Calculated properties

We ran r²SCAN on N substituting for O in Hf2O in Pnnm (1 in 8) and found that its density of states within about 0.4 eV of the Fermi level is 0.351 states/eV per atom.
We ran r2SCAN+U on rhombohedral NiMn15O32 in R-3m and found that its volume is 10.9 Å³/atom.
We ran r²SCAN on orthorhombic Ag2TiSnS4 in Pmn21 and found that its mean phonon frequency (Ag) is 64 cm-1, its mean phonon frequency (Ti) is 265 cm-1, its mean phonon frequency (Sn) is 82 cm-1 and its mean phonon frequency (S) is 217 cm-1.
We ran r2SCAN with HSE06 band edges on the point defect O_i in orthorhombic zinc selenite in Pnma (remark: further charges may be stable) and found that its transition level above valence band (0/-2) is 2.77 eV and its transition level below conduction band (0/-2) is 2.41 eV.
We ran r²SCAN on Ca2Co3Ir2B4 in Fmmm and found that its mean Bader charge (Ca) is 1.39 e, its mean Bader charge (Co) is -0.08 e, its mean Bader charge (Ir) is -0.64 e and its mean Bader charge (B) is -0.31 e.
We ran r2SCAN+U on monoclinic CaFeF4 in C2/c (calculated at 300 K) and found that its lattice thermal conductivity within one 100 nm grain (a) is 2.8 W/(m K), its lattice thermal conductivity within one 100 nm grain (b) is 2.1 W/(m K) and its lattice thermal conductivity within one 100 nm grain (c) is 2.5 W/(m K).
We ran r²SCAN on monoclinic Mg2VTaN4 in P2/m and found that its mean distance from the V site to its 6 nearest neighbours is 2.119 Å.
When a (0001)-oriented rhombohedral Sr14Al8Ge3 surface in R-3 (top layer half a layer of Sr, then Al) is calculated with r²SCAN, the computed gap at face is 0.17 eV.